Simulation summary

r2SCANh run on Al1 N1 O1 Zn1 (Pmc2_1) finished: cell volume = 87.68 Å³, number of formula units Z = 2, volume per atom = 10.96 Å³
MS2 run on TaRuCu2 (P4/mmm) finished: cell volume V (Z = 1) = 53.55 Å³
r2SCAN+rVV10 run on Zn3In2Cl8 (C2/m) finished: unit cell volume = 719.4 Å³, number of formula units Z = 2
PBEsol run on La1 N2 Ti1 (P4/nmm) finished: cell volume V (Z = 2) = 111.9 Å³
PBEsol run on Co4 Mn3 Pt1 (R3m) (remark: doubtful) finished: cell volume V (hexagonal axes, Z = 3) = 267.0 Å³
PBEsol run on Co4 Fe1 Mn3 (I4/mmm) (remark: doubtful) finished: unit cell volume = 166.8 Å³, number of formula units Z = 2, volume per atom = 10.43 Å³
PET-MAD-S 1.6 (machine-learned potential) run on Al1 As2 Ga2 N1 (I-4m2) finished: volume of the unit cell (12 atoms) = 221.4 Å³, volume per atom = 18.45 Å³
MACE-MPA-0 (machine-learned potential) run on Ta1 W5 (Cmmm) finished: unit cell volume = 196.1 Å³, number of formula units Z = 2
PBEsol run on SrCaSn2O6 (P4/mmm) finished: unit cell volume (10 atoms) = 131.4 Å³
r2SCAN run on Bi1 Te1 Y2 (Fd-3m) finished: volume of the unit cell (64 atoms) = 1952 Å³, volume per atom = 30.49 Å³
r2SCAN run on Cu3 Ni1 (Cmmm) finished: unit cell volume (Z = 2) = 89.60 Å³
rev-vdW-DF2 run on CaRh3SnGe (P-6m2) finished: conventional cell volume = 114.7 Å³, number of formula units Z = 1, volume per atom = 19.11 Å³
PBE run on Al2 B1 In1 N4 (Pm) finished: unit cell volume (8 atoms) = 85.46 Å³, volume per atom = 10.68 Å³
r2SCAN run on TaSiC2 (P3m1) finished: cell volume V = 49.19 Å³, number of atoms in the cell = 4
SOGGA run on Ti2ZnN MAX phase finished: volume of the unit cell = 101.5 Å³, number of formula units Z = 2, volume per atom = 12.69 Å³
r2SCAN+D3(BJ)-ATM run on O1 Sr2 Te1 (Cmcm) finished: unit-cell volume = 449.8 Å³, number of formula units Z = 4